Computed values

Formula	Symmetry	Case	Method	Result	expt.
tetragonal Ga₈CoZr₂	#123	-	r2SCAN	permittivity at 633 nm (ε1) 1.9; permittivity at 633 nm (ε2) 23	-
YAu4Sb	F-43m	-	r2SCAN	nearest neighbours (Au–Au) 2.80 Å; nearest neighbours (Au–Sb) 3.29 Å; nearest neighbours (Y–Au) 3.29 Å	-
Sc3NbO	Pm-3m	-	r2SCAN	nearest neighbours (Sc–O) 2.21 Å; nearest neighbours (Sc–Nb) 3.13 Å	-
orthorhombic AlCuSeS	#24	at 300 K	r2SCAN	lattice thermal conductivity within one 100 nm grain (a) 2.4 W/(m K); lattice thermal conductivity within one 100 nm grain (b) 2.3 W/(m K); lattice thermal conductivity within one 100 nm grain (c) 2.3 W/(m K)	-
SrMoO4	P21/c	Ho on Sr's site, in the growth that favours it most	r2SCAN with HSE06 band edges	formation energy with Fermi level in mid gap -0.20 eV	-
Zr9Re4B	P63/mmc	-	r2SCAN	shear modulus 56 GPa; Young's modulus 151 GPa	-
CuPN2	I-42d	Mn on Cu's site, in equilibrium with the phases into which the crystal would decompose	r2SCAN with HSE06 band edges	formation energy with Fermi level at valence band top (charge 0) 1.93 eV; formation energy with Fermi level at valence band top (charge -1) 5.53 eV; formation energy with Fermi level at valence band top (charge -2) 9.22 eV	-
monoclinic ZnBa₂	#12	-	PBEsol	volume 40.0 Å³/atom	-
rhombohedral SnZn₃Sc₄	#166	-	r2SCAN	colour CIELAB (L*) 76; colour CIELAB (a*) 0.00; colour CIELAB (b*) 4; colour CIELAB (C*) 4	-
trigonal MoP	#156	substitutional yttrium on the molybdenum site, 1 in 18	PBEsol	substitution energy 0.51 eV	-
Li4NiZn3	P4/mmm	-	PBEsol	lowest optical phonon at the zone centre (negative if imaginary) 64.79 cm⁻¹	-
Ca2VO4Cl	Pbcm	-	r2SCAN	shear modulus 36.9 GPa; Young's modulus 92.9 GPa; Poisson ratio 0.26; density 3.09 g/cm³; hydrostatic bulk modulus 62.8 GPa; universal anisotropy index 0.45	density = 3.06 g/cm³ (spodiosite type, orthorhombic, directly measured density)
trigonal Sb₂Te₃	#164	-	r2SCAN+rVV10	formation energy -0.13 eV/atom	Sb2Te3 (rhombohedral, R-3m): formation enthalpy = -0.117 eV/atom (298 K)
tetragonal Au₂PtY	#139	-	MACE-MPA-0 (machine-learned potential)	elastic constant C44 50.50 GPa; Poisson's ratio (Hill average) 0.353; longitudinal speed of sound in a polycrystal 3.511 km/s; transverse speed of sound in a polycrystal 1.673 km/s; elastic Debye temperature 209.5 K	-
double perovskite RuLa₂NaO₆	-	at 600 K	r2SCAN	frequency below which heat is carried in 100 nm grains (50%) 54 cm-1; frequency below which heat is carried in 100 nm grains (90%) 188 cm-1	-
AgCuAl2S4	I-42m	(100) surface, 5.3 Å film	r2SCAN	surface electron affinity 4.88 eV	-